DFT results

| formula | space group | theory | result |
|---|---|---|---|
| tetragonal CeGdAs | I4/mmm, tetragonal | r2SCAN meta-GGA | cell volume 294.8 Å³; number of atoms in the cell 12; volume per atom 24.57 Å³ |
| rhombohedral Hf2Te3 | R-3, rhombohedral | PET-OMAD-S (machine-learned potential) | volume of the conventional unit cell (hexagonal axes) 807.1 Å³; number of formula units Z 6 |